Calculated properties

orthorhombic molybdenum nickel boride
functional: r2SCAN meta-GGA
spin polarization P of the electric current (P < 0 for minority spin): 0.00 %
smallest principal value of the plasma frequency tensor: 3.23 eV
maximum plasma frequency over all directions: 3.49 eV
resistivity × mean free path (ρλ): 17.3 10⁻¹⁶ Ω m²
resistivity × electron MFP, best axis: 15.8 10⁻¹⁶ Ω m²
ρλ along the worst axis: 18.2 10⁻¹⁶ Ω m²

Ta6Te5 in Cmcm
functional: r2SCAN meta-GGA
spin polarization P of the electric current (P < 0 for minority spin): 0.00 %
smallest principal value of the plasma frequency tensor: 0.32 eV
highest plasma energy ħω_p calculated with r2SCAN: 1.96 eV
resistivity × mean free path (ρλ): 75.3 10⁻¹⁶ Ω m²
resistivity × electron MFP, best axis: 32.7 10⁻¹⁶ Ω m²
ρλ along the worst axis: 558.7 10⁻¹⁶ Ω m²

ZnGaAl2 in R3m
functional: r2SCAN+rVV10
spin polarization P of the electric current (P < 0 for minority spin): 0.00 %
r.m.s. velocity on the Fermi surface: 11.70 10⁵ m/s
smallest principal value of the plasma frequency tensor: 8.89 eV
resistivity × mean free path (ρλ): 7.8 10⁻¹⁶ Ω m²
resistivity × electron MFP, best axis: 7.4 10⁻¹⁶ Ω m²
ρλ along the worst axis: 8.6 10⁻¹⁶ Ω m²

WTa3N4 in P-6m2
functional: r2SCAN meta-GGA
spin polarization P of the electric current (P < 0 for minority spin): 0.00 %
smallest principal value of the plasma frequency tensor: 4.16 eV
maximum plasma frequency over all directions: 4.47 eV
resistivity × mean free path (ρλ): 12.9 10⁻¹⁶ Ω m²
resistivity × electron MFP, best axis: 12.6 10⁻¹⁶ Ω m²
ρλ along the worst axis: 13.6 10⁻¹⁶ Ω m²